Calculations on Ra3Pd2PtCd3 [P-62m] with DFT-r2SCAN yield a unit cell volume of 257.2 Å³, a number of formula units Z of 1 and a volume per atom of 28.58 Å³. Calculations on LiZrRuAs [F-43m] with DFT-PBEsol yield a cell volume V of 234.2 Å³ and a number of atoms in the cell of 16. With DFT-HSE06, we obtain for ZnMgSi2N4 [I-4] a volume of the conventional unit cell (16 atoms) of 166.1 Å³ and a volume per atom of 10.38 Å³. Calculations on TaCo20Se42 [P-3] with r²SCAN+rVV10 yield a volume of the unit cell (63 atoms) of 1141 Å³. Calculations on FeNb8 [I4/mmm] with DFT-r2SCAN yield a unit cell volume (Z = 2) of 307.0 Å³. Calculations on DyNaSiO4 [Pnma] with DFT-r2SCAN yield a conventional cell volume of 366.2 Å³ and a number of formula units Z of 4. With DFT-r2SCAN, we obtain for AlHg3La [I4mm] a volume of the conventional unit cell (10 atoms) of 241.3 Å³ and a volume per atom of 24.13 Å³. With AM05, we obtain for NiTiSi2 [Pmn2_1] a unit cell volume (8 atoms) of 100.9 Å³.